Computed values

We ran HSE06 on AgHfO7Si2 [C2] and found that its calculated band gap is 2.10 eV.

When BaCuLaSeTe2 [Cmcm] is calculated with r²SCAN+rVV10, the nearest neighbours (Cu–Se) is 2.62 Å, the nearest neighbours (Cu–Te) is 2.63 Å, the nearest neighbours (La–Se) is 2.96 Å and the nearest neighbours (Ba–Se) is 3.30 Å.